First-principles data

rhombohedral CaBiGa2O6 (R3, #146) by r2SCAN meta-GGA => volume of the unit cell (hexagonal axes, 30 atoms) 346.8 Å³, volume per atom 11.56 Å³
hexagonal Cr4ZnAlC2 (P-6m2, #187) by r2SCAN meta-GGA => unit-cell volume 90.24 Å³, number of atoms in the cell 8, volume per atom 11.28 Å³
ScRhTe (F-43m) by DFT-LDA => unit cell volume 235.4 Å³, number of atoms in the cell 12
C6H8AgBF4N4 (P-1) by r2SCAN+rVV10 => unit cell volume 485.8 Å³, number of formula units Z 2
orthorhombic CsGdSiS4 (P2_12_12_1, #19) by r2SCAN meta-GGA => cell volume V 771.7 Å³, number of formula units Z 4, volume per atom 27.56 Å³
ZnScInSSe3 (P1) by r2SCAN meta-GGA => volume of the unit cell (Z = 1) 189.0 Å³
hexagonal MoSeTe (P-6m2, #187) by rev-vdW-DF2 => cell volume 137.8 Å³, number of atoms in the cell 6
tetragonal HfSnO4 (P-4m2, #115) by revPBE => cell volume V (6 atoms) 71.27 Å³
Ba2ZnSeO6 (Fm-3m) by PET-MAD-S 1.6+D3(BJ) (machine-learned potential) => unit-cell volume 499.7 Å³, number of formula units Z 4, volume per atom 12.49 Å³
orthorhombic YVO3 (Pnma, #62) by r2SCAN meta-GGA => cell volume (Z = 4) 224.4 Å³
triclinic Fe2Ni7Zn2 (P-1, #2) by r2SCAN meta-GGA => unit cell volume (Z = 1) 122.9 Å³
chalcopyrite copper indium sulfide by r2SCAN meta-GGA => unit-cell volume (Z = 4) 339.9 Å³
rhombohedral CdHg4Zn3Te8 (R3m, #160) by PET-OMat-S (machine-learned potential) => unit cell volume (hexagonal axes, 48 atoms) 1634 Å³, volume per atom 34.05 Å³
Tl2NiTiO6 (P21/c) by r2SCANh => cell volume (20 atoms) 224.2 Å³, volume per atom 11.21 Å³
chalcopyrite zinc silicon phosphide by r2SCAN+rVV10 => unit-cell volume (16 atoms) 300.3 Å³
tetragonal Mn4ScN5 (I4/m, #87) by r2SCAN meta-GGA => cell volume 193.2 Å³, number of atoms in the cell 20
RbV2IO8 (C2/m) by r2SCAN meta-GGA => volume of the unit cell (Z = 2) 418.6 Å³, volume per atom 17.44 Å³
triclinic InGaSb2O8 (P-1, #2) by HSE06 hybrid DFT => volume of the conventional unit cell 137.7 Å³, number of formula units Z 1
tetragonal Cu2WTe4 (I-42m, #121) by r2SCAN meta-GGA => volume of the conventional unit cell (Z = 2) 410.2 Å³
triclinic Ti2Nb4N3Cl5F (P-1, #2) by r2SCAN+D4 => unit cell volume (30 atoms) 488.1 Å³, volume per atom 16.27 Å³
triclinic CsLiTeBrCl5 (P1, #1) by PET-OMAD-S (machine-learned potential) => unit cell volume 297.6 Å³, number of formula units Z 1
tetragonal dizirconium silicide (I4/mcm, #140) by r2SCAN meta-GGA => volume of the unit cell (Z = 4) 232.8 Å³
rhombohedral CsKScInCl6 (R3, #146) by DFT (PBEsol) => volume of the unit cell (hexagonal axes) 928.1 Å³, number of formula units Z 3, volume per atom 30.94 Å³
tetragonal TaNi4Al5 (P4/mmm, #123) by r2SCAN meta-GGA => cell volume V (Z = 1) 126.6 Å³
triclinic Li2InAlSe3S (P1, #1) by DFT (PBEsol) => volume of the conventional unit cell 187.3 Å³, number of atoms in the cell 8
cubic Rb6BaI8 (Fm-3m, #225) by r2SCAN+rVV10 => volume of the conventional unit cell 3109 Å³, number of formula units Z 4
hexagonal tantalum diboride by r2SCAN meta-GGA => volume of the conventional unit cell 27.42 Å³, number of formula units Z 1
spinel CuRh2S4 (Fd-3m, #227) by r2SCAN meta-GGA => conventional cell volume (Z = 8) 941.9 Å³, volume per atom 16.82 Å³
hexagonal Zn2SSe (P-6m2, #187) by revPBE => unit cell volume 73.71 Å³, number of formula units Z 1
tetragonal CdScSe2 (P4/mmm, #123) by r2SCAN meta-GGA => volume of the conventional unit cell (4 atoms) 88.96 Å³
TiMo3 (P21/m) by r2SCAN meta-GGA => cell volume 125.0 Å³, number of formula units Z 2
tetragonal potassium tetrabromopalladate(II) (P4/mmm, #123) by r2SCAN+rVV10 => cell volume V 227.9 Å³, number of formula units Z 1